Simulation summary

We ran HSE06 hybrid DFT on SrAuF5 (P-1, #2) (remark: without LO-TO splitting) and found that its highest Γ-point phonon frequency is 606 cm⁻¹.